DFT results

HSE06 hybrid DFT gives rhombohedral AlSc₂Bi₂N₅ (R3m, No. 160) a volume of the unit cell (hexagonal axes, Z = 3) of 379.6 Å³. DFT (PBEsol) predicts that trigonal PtKRbC₂ (P3m1, No. 156) has a volume of the unit cell (5 atoms) of 122.3 Å³. HSEsol predicts that Ca5Te4S (I-4m2) has a volume of the unit cell (20 atoms) of 746.6 Å³. rVV10 gives tetragonal zirconium monotelluride (P4/nmm, No. 129) a volume of the unit cell of 105.8 Å³, a number of formula units Z of 2 and a volume per atom of 26.45 Å³. HSE06 hybrid DFT gives Heusler AlPd₂Ti a volume of the unit cell (Z = 4) of 239.0 Å³. r2SCAN meta-GGA gives cubic Pt₂UPa (F4̄3m, No. 216) a volume of the unit cell (16 atoms) of 304.3 Å³ and a volume per atom of 19.02 Å³. DFT (PBEsol) predicts that HfZr2Ta3Mn6 (Cmmm) (remark: doubtful: it relaxed to a cell whose proportions differ from the given one's by over 8%) has a volume of the unit cell of 350.2 Å³ and a number of atoms in the cell of 24. PET-MAD-S 1.6 (machine-learned potential) predicts that triclinic Ga₂InNPAs (P1, No. 1) has a volume of the unit cell of 229.6 Å³ and a number of formula units Z of 2. r2SCAN+U predicts that monoclinic TcAc₂NiO₆ (P2₁/c, No. 14) has a volume of the unit cell of 260.0 Å³, a number of formula units Z of 2 and a volume per atom of 13.00 Å³. r2SCAN meta-GGA predicts that tetragonal AlScTl₂F₈ (I4/mmm, No. 139) has a volume of the unit cell of 377.1 Å³, a number of formula units Z of 2 and a volume per atom of 15.71 Å³. r2SCAN meta-GGA predicts that rhombohedral lead metatantalate (R3m, No. 160) has a volume of the unit cell (hexagonal axes) of 375.8 Å³ and a number of formula units Z of 3. PBE+D3(BJ) gives tetragonal Pb₂CO₂ (I4̄m2, No. 119) a volume of the unit cell of 165.4 Å³ and a number of formula units Z of 2. r2SCAN meta-GGA gives cubic RhAgCs₂F₆ (Fm3̄m, No. 225) a volume of the unit cell (Z = 4) of 691.8 Å³ and a volume per atom of 17.29 Å³. DFT (PBE) predicts that rhombohedral Pb₂SSe (R3̄m, No. 166) has a volume of the unit cell (hexagonal axes) of 341.9 Å³ and a number of formula units Z of 3. r2SCAN meta-GGA gives rhombohedral AlGaSbAs (R3m, No. 160) a volume of the unit cell (hexagonal axes, 12 atoms) of 310.1 Å³. r2SCAN meta-GGA gives orthorhombic TaCa₂NaO₅ (Immm, No. 71) a volume of the unit cell of 252.3 Å³ and a number of atoms in the cell of 18. DFT (PBEsol) predicts that hexagonal HfSc₂B₆ (P6/mmm, No. 191) has a volume of the unit cell (Z = 1) of 87.98 Å³. PBE0-1/3 predicts that MgAlGaO4 (Cmc21) has a volume of the unit cell (Z = 4) of 246.9 Å³. B3LYP gives skutterudite rhodium triarsenide a volume of the unit cell (Z = 8) of 638.4 Å³. EAM (force field) predicts that cubic Ni₆PtFe (Fm3̄m, No. 225) has a volume of the unit cell (Z = 4) of 354.2 Å³. r2SCAN+U predicts that tetragonal Ni₃₇O₄₀ (I4/mmm, No. 139) has a volume of the unit cell of 1443 Å³ and a number of formula units Z of 2. DFT (PBE) predicts that hexagonal GaZnLa (P6̄m2, No. 187) has a volume of the unit cell (3 atoms) of 70.64 Å³ and a volume per atom of 23.55 Å³. MACE-MPA-0 (machine-learned potential) predicts that trigonal GaInSb₂ (P3m1, No. 156) has a volume of the unit cell of 131.6 Å³, a number of formula units Z of 1 and a volume per atom of 32.91 Å³. r2SCAN+SOC predicts that cubic GaAgScLa (F4̄3m, No. 216) has a volume of the unit cell (Z = 4) of 379.5 Å³ and a volume per atom of 23.72 Å³. MACE-MPA-0 (machine-learned potential) gives tetragonal PbCaTe₂ (P4/mmm, No. 123) a volume of the unit cell (Z = 1) of 137.5 Å³. r2SCAN+rVV10 predicts that cubic AlPt₂ (Fm3̄m, No. 225) has a volume of the unit cell (12 atoms) of 190.7 Å³. r2SCAN meta-GGA gives tetragonal KAlC₂N₄ (I4̄2d, No. 122) a volume of the unit cell (Z = 4) of 501.1 Å³. HSE06 hybrid DFT predicts that trigonal calcium magnesium nitride (P3̄m1, No. 164) has a volume of the unit cell (5 atoms) of 65.20 Å³. rev-vdW-DF2 gives rhombohedral scandium trichloride (R3̄, No. 148) a volume of the unit cell (hexagonal axes, Z = 6) of 614.8 Å³. r2SCAN meta-GGA gives cubic InAuLaSr (F4̄3m, No. 216) a volume of the unit cell of 473.6 Å³ and a number of formula units Z of 4. DFT (PBEsol) predicts that hcp Zn (P63/mmc) has a volume of the unit cell of 28.76 Å³ and a number of atoms in the cell of 2. r2SCAN+rVV10 predicts that Zn3O(SO4)2 (C2/c) has a volume of the unit cell (Z = 4) of 668.6 Å³.